DFT results

With r²SCAN, we obtain for RaTe2O6 (#63) an electron effective mass m* of 1.10 m_0.

With r²SCAN+rVV10, we obtain for C8H14N2O9 (#4) an electron effective mass m* of 6.30 m_0.

With r²SCAN, we obtain for Gd2Zr2O5Se2 (#139) an electron effective mass m* of 1.00 m_0.

With r²SCAN, we obtain for LiNbCoGa (#216) an electron effective mass m* of 3.40 m_0.

With HSE06 + spin-orbit coupling, we obtain for Ba2PdS3 (Immm) an electron effective mass m* of 0.23 m_0.

With r²SCAN, we obtain for Rb4BeO3 (#2) an electron effective mass m* of 0.47 m_0.

With PBEsol+D3(BJ), we obtain for Ga4SiGeSe2 (I-4) an electron effective mass m* of 0.05 m_0.

With r²SCAN+SOC, we obtain for Mo3Te2SSe3 (#8) (remark: doubtful) an electron effective mass m* of 0.62 m_0.

With PBEsol+D3(BJ), we obtain for C4H10N2O2 (#62) (-0.8% biaxial strain in the (100) plane) an electron effective mass m* of 2.18 m_0.

With r²SCAN+rVV10, we obtain for NaZn2(SO3)2(OH)·H2O (P-1) an electron effective mass m* of 3.30 m_0.

Calculations on LiH4PCO3 (#14) (+2.4% uniaxial strain along [010]) with LDA yield an electron effective mass m* of 0.61 m_0.

With r²SCAN, we obtain for alpha-NaAsF6 an electron effective mass m* of 0.98 m_0.

Calculations on Mg14CrVO16 (Pmmm) with r²SCAN+U yield an electron effective mass m* of 3.80 m_0.

With r²SCAN+U, we obtain for LuTiO3 perovskite an electron effective mass m* of 3.10 m_0.

With AK13, we obtain for AlB3Sb2As2 (Cm) an electron effective mass m* of 0.22 m_0.

With r²SCAN, we obtain for K3Li2Ba3Al4O2(BO3)6F (P-62c) an electron effective mass m* of 0.53 m_0.

With rVV10, we obtain for C14H4S12 (#2) an electron effective mass m* of 2.46 m_0.

Calculations on RbCd2GaO4 (#121) with r²SCAN yield an electron effective mass m* of 0.22 m_0.

Calculations on RbKHgCl4 (#11) with r²SCAN+rVV10 yield an electron effective mass m* of 0.70 m_0.

Calculations on CsRb2GaF6 (P-1) with r²SCAN yield an electron effective mass m* of 0.49 m_0.

With r²SCAN, we obtain for Lu4Al3N7 (#160) an electron effective mass m* of 0.30 m_0.

Calculations on CaLaAl3O7 (#35) with r²SCAN yield an electron effective mass m* of 0.55 m_0.

Calculations on LiInW2O8 (#15) with r²SCAN yield an electron effective mass m* of 2.40 m_0.

With SCAN+rVV10, we obtain for NaAuCl4 (#15) an electron effective mass m* of 1.38 m_0.